{"compound": "rutile molybdenum(IV) oxide", "method": "SCAN+rVV10", "total magnetization per formula unit [Bohr magnetons]": 2.00}
{"compound": "La2SnTe", "space_group": "R-3m", "method": "DFT-r2SCAN", "total magnetization per formula unit [Bohr magnetons]": 0.00}
{"compound": "Fe2MnRh", "space_group": "I4/mmm", "method": "DFT (LDA)", "remark": "another spin order may be lower", "total magnetization per formula unit [Bohr magnetons]": 1.40}
{"compound": "VSbO4 (vanadium antimonate)", "space_group": "P21/c", "method": "r²SCAN+rVV10", "total magnetization per formula unit [Bohr magnetons]": 0.00}
{"compound": "Pt2ThZn4", "space_group": "I4/mmm", "method": "DFT-r2SCAN", "total magnetization per formula unit [Bohr magnetons]": 0.00}
{"compound": "CaRh2Sn", "space_group": "Fm-3m", "method": "DFT-r2SCAN", "total magnetization per formula unit [Bohr magnetons]": 0.00}
{"compound": "orthoferrite YFO", "method": "r²SCAN+U", "total magnetization per formula unit [Bohr magnetons]": 0.00}
{"compound": "Ac3Pt5", "space_group": "P-62m", "method": "DFT-r2SCAN", "total magnetization per formula unit [Bohr magnetons]": 0.00}